Simulation summary

When a Sn vacancy (VSn) in Ba4O10Sn3 (I4/mmm, #139) (Wyckoff position 2a (0, 0, 0)) is calculated with r²SCAN with HSE06 band edges, the relaxation energy E_rel (hole capture, initial charge -1) is 0.68 eV.